Simulation summary

MgF2 (Pbcn) by r2SCAN -> softest optical mode frequency at q = 0 (negative if unstable) 151.3 1/cm, lattice thermal conductivity at 300 K, averaged over x, y and z 15.00 W/mK, isotopically pure lattice thermal conductivity κ_pure at 300 K, averaged over x, y and z 15.18 W/mK [experiment: MgF2 (P42/mnm): thermal conductivity = 14.6 W/(m K) (329 K)]
rhombohedral Sr₂AuAs (R3m) by MACE-MPA-0 (machine-learned potential) -> softest optical mode frequency at q = 0 (negative if unstable) 47.33 1/cm
rhombohedral HfSeH₂ (R3m), (0001) in-plane biaxial strain of -2.25%, no out-of-plane cell relaxation by MACE-MPA-0 (machine-learned potential) -> softest optical mode frequency at q = 0 (negative if unstable) 156.1 1/cm
ferroelectric orthorhombic HfO₂, (001) in-plane biaxial strain of -3% by r2SCAN -> softest optical mode frequency at q = 0 (negative if unstable) 129.3 1/cm, lattice thermal conductivity at 300 K, averaged over x, y and z 15.37 W/mK, isotopically pure lattice thermal conductivity κ_pure at 300 K, averaged over x, y and z 15.43 W/mK [experiment: unstrained HfO2 (monoclinic, P21/c): thermal conductivity = 1.14 W/(m K)]
rhombohedral SrSiO₃ (R3̄) by rigid-ion Morse (force field) -> softest optical mode frequency at q = 0 (negative if unstable) -63.51 1/cm
cubic LiCu₃TiTe₄ (P4̄3m), (111) in-plane biaxial strain of +4.5%, no out-of-plane cell relaxation by HSE06 -> softest optical mode frequency at q = 0 (negative if unstable) 57.85 1/cm
monoclinic ZnCd₂C₃N₆ (C2/m), at 16 GPa by PET-MAD-S 1.6 (machine-learned potential) -> softest optical mode frequency at q = 0 (negative if unstable) 66.42 1/cm
rhombohedral CaNiCl₆ (R3̄) by PET-OMAD-S (machine-learned potential) -> softest optical mode frequency at q = 0 (negative if unstable) 85.52 1/cm
tetragonal WAl (P4/mmm) by PBEsol -> softest optical mode frequency at q = 0 (negative if unstable) 194.7 1/cm
orthorhombic La₂AgMg (Amm2), fixed Sr₂AgMg cell by SevenNet-l3i5 (machine-learned potential) -> softest optical mode frequency at q = 0 (negative if unstable) 44.43 1/cm
2H-BaNiO3 (P63/mmc), -3% uniaxial strain along [0001], other dimensions held by SevenNet-0 (machine-learned potential) -> softest optical mode frequency at q = 0 (negative if unstable) 53.61 1/cm
cubic NbCoNiAl (F4̄3m), at 4.5 GPa by r2SCAN -> softest optical mode frequency at q = 0 (negative if unstable) 185.1 1/cm
trigonal AlGa₃N₂As₂ (P3m1) by MACE-MPA-0 (machine-learned potential) -> softest optical mode frequency at q = 0 (negative if unstable) 54.23 1/cm
rhombohedral HfSn₂Te₆ (R3̄), at 2 GPa by rVV10 -> softest optical mode frequency at q = 0 (negative if unstable) 43.57 1/cm
tetragonal MoTi₈ (I4/mmm) by PBEsol -> softest optical mode frequency at q = 0 (negative if unstable) -89.08 1/cm
In5P3As2 (R3m) by PBEsol -> softest optical mode frequency at q = 0 (negative if unstable) 32.72 1/cm, lattice thermal conductivity at 300 K, averaged over x, y and z 25.21 W/mK, lattice thermal conductivity κ_⊥ (normal to c) at 300 K 25.79 W/mK, isotopically pure lattice thermal conductivity κ_pure at 300 K, averaged over x, y and z 25.29 W/mK